First-principles data

La2Pd2O5 [P42/m]
functional: CHGNet 0.3.0 (machine-learned potential)
cell volume: 259.6 Å³
number of atoms in the cell: 18

Fe3AlO4(OH)4 [Pm]
functional: r2SCAN+U
unit-cell volume (Z = 1): 134.1 Å³
volume per atom: 8.380 Å³

HgIn4P4S [R3m, rhombohedral]
functional: r2SCAN+rVV10
volume of the unit cell (hexagonal axes, Z = 3): 765.3 Å³

Ca6Si2SO [C2/m, monoclinic]
functional: DFT-PBEsol
unit-cell volume (20 atoms): 471.6 Å³

Ca3Ta2Nb4O12 [Pmm2, orthorhombic]
functional: DFT-PBEsol
cell volume (Z = 2): 518.7 Å³

AlB4N5 [R3m, rhombohedral]
functional: PET-MAD-S 1.6 (machine-learned potential)
volume of the conventional unit cell (hexagonal axes): 202.8 Å³
number of atoms in the cell: 30

CaMgIn4O8 [Pm]
functional: vdW-DF3-opt2
remark: doubtful: it relaxed to a cell whose proportions differ from the given one's by over 8%
volume of the conventional unit cell: 192.1 Å³
number of atoms in the cell: 14

UReC2 [Pnma, orthorhombic]
functional: DFT-r2SCAN
volume of the unit cell: 197.3 Å³
number of atoms in the cell: 16

CaAg2Se2 [P-3m1]
functional: DFT-r2SCAN
volume of the unit cell (Z = 1): 115.9 Å³

La2RhAl4Ge2 [I4/mmm, tetragonal]
functional: r2SCAN+D3(BJ)+SOC
unit cell volume (Z = 2): 369.9 Å³

MoSiC2 [P6_3mc, hexagonal]
functional: PET-OMat-S (machine-learned potential)
unit-cell volume (8 atoms): 92.93 Å³

Li2YBiS4 [C2/m, monoclinic]
functional: DFT-PBEsol
conventional cell volume (16 atoms): 323.5 Å³

FeSe [P6_3/mmc, hexagonal]
functional: DFT (LDA)
cell volume V (4 atoms): 58.78 Å³
volume per atom: 14.69 Å³

Cu2SnBi [P-6m2, hexagonal]
functional: DFT-PBEsol
unit cell volume (4 atoms): 78.63 Å³

ScAlN2 [Fd-3m]
functional: DFT-PBEsol
unit-cell volume (64 atoms): 623.2 Å³

Ta7V7MoPoO40 [Cm]
functional: r2SCANh
cell volume V (112 atoms): 1818 Å³

Rb2AgO(NO3) [P21]
functional: DFT-r2SCAN
cell volume V (16 atoms): 300.3 Å³
volume per atom: 18.77 Å³

CaCu2Al [R-3m, rhombohedral]
functional: DFT-PBEsol
cell volume (hexagonal axes, Z = 3): 225.9 Å³

CuGaF4 [R-3m, rhombohedral]
functional: SevenNet-0 (machine-learned potential)
volume of the unit cell (hexagonal axes, Z = 3): 203.6 Å³

HfZr3S8 [C2/m, monoclinic]
functional: rev-vdW-DF2
volume of the unit cell: 536.7 Å³
number of formula units Z: 2
volume per atom: 22.36 Å³

ordered Hf1.5Zr0.5O [C2/m, monoclinic]
functional: DFT-PBEsol
conventional cell volume: 361.8 Å³
number of atoms in the cell: 24

Sr2HfNiO6 [Fm-3m, cubic]
functional: MACE-MPA-0 (machine-learned potential)
cell volume (40 atoms): 496.4 Å³

Ca3Ag [Pnma, orthorhombic]
functional: DFT-PBE
volume of the unit cell: 549.8 Å³
number of atoms in the cell: 16

Tb2Ir2Hg [C2/c]
functional: DFT-r2SCAN
unit cell volume (20 atoms): 428.6 Å³
volume per atom: 21.43 Å³